DFT results

At the HSE06 level, Cs3CeF6 (Fm-3m) shows a calculated smallest valence-to-conduction band separation at the same k-point of 3.00 eV.
At the r2SCAN+U level, W3O8 (No. 13) shows a B/G of 3.00, a longitudinal sound velocity of 4.74 km s⁻¹, a S-wave velocity VS of 2.28 km s⁻¹, a vm of 2.56 km s⁻¹, a characteristic Debye temperature Θ of 331 K and a κL,min of 0.98 W m-1 K-1.
At the r2SCAN with HSE06 band edges level, a nitrogen dopant on an oxygen site (N_O) in alpha-zinc pyrovanadate (No. 15) (site (0.22, 0.27, 0.36), multiplicity 8, Wyckoff letter f) shows an ε(1+/0) − Ev of 1.04 eV, an Ec − ε(1+/0) of 3.00 eV, an ε(0/1-) − Ev of 1.93 eV and an Ec − ε(0/1-) of 2.11 eV.
According to HISS, Hf2Al2NbN5 (No. 166) has a volume per atom of 10.1 Å³/atom.